DFT results

* amorphous Si50Ta44Ti6 oxynitride with 10% N: r2SCAN (remark: a learned potential made the glass) form. energy -2.721 eV/atom
* Si<sub>31.6</sub>Al<sub>2</sub>O<sub>66.3</sub> glass: r2SCAN (remark: a learned potential made the glass) form. energy -2.919 eV/atom
* amorphous Si56La29Mg15 oxynitride with 34% N: r2SCAN (remark: a learned potential made the glass) form. energy -2.503 eV/atom
* Si<sub>26.1</sub>Al<sub>5.6</sub>La<sub>3.1</sub>O<sub>65.2</sub> glass: r2SCAN (remark: a learned potential made the glass) form. energy -3.019 eV/atom
* Si<sub>14.9</sub>Mg<sub>11.4</sub>Ta<sub>9.3</sub>O<sub>64.4</sub> glass: r2SCAN (remark: a learned potential made the glass) form. energy -2.928 eV/atom